Simulation summary

crystal & space group & functional & result \\
\hline
Na1 Sb1 Te2 & R$\bar{3}$m & r2SCAN+rVV10 & Te 5p-band center vs. VBM (occupied states) -2.10 eV \\
Fr1 Hg1 La1 S3 & Cmcm & r2SCAN+rVV10 & S 3p-band center vs. VBM (occupied states) -1.28 eV \\